Calculated properties

Task: estimate the r2SCAN result for rhombohedral Al4C3 ([1-100] axis strained by -4.5%, remaining dimensions unchanged).
Answer: mean distance to the nearest neighbour 1.931 Å, shortest distance from C to its first shell of neighbours 1.905 Å and longest distance from C to its first shell of neighbours 2.166 Å

Task: estimate the r2SCAN result for the (110) surface of Pt5Cu (C2/m) (8.0 Å film).
Answer: mean distance to the nearest neighbour 2.631 Å, distance between the film's outermost nuclei 6.861 Å and shortest distance between two atoms 2.601 Å

Q: What does r2SCAN give for Ga3AlAsSb3 (R3m) (constrained to the Ga3AlPSb3 lattice)?
A: The mean distance to the nearest neighbour is 2.562 Å and the mean distance from the As site to its 4 nearest neighbours is 2.525 Å.

Task: estimate the HSE06 result for the (010) surface of HgZnS2 (Pmc21) (13.8 Å thick layer).
Answer: mean distance to the nearest neighbour 2.389 Å, distance between the film's outermost nuclei 11.76 Å and shortest distance between two atoms 2.355 Å